| Crystal | Space group | System | Method | Calculated minimum direct energy gap [eV] |
|---|---|---|---|---|
| (110)-oriented monoclinic Sr$_3$Al$_2$Ge$_4$ surface | C2/m, #12 | 3.9 Å film | hybrid DFT (HSE06) | 0.582 |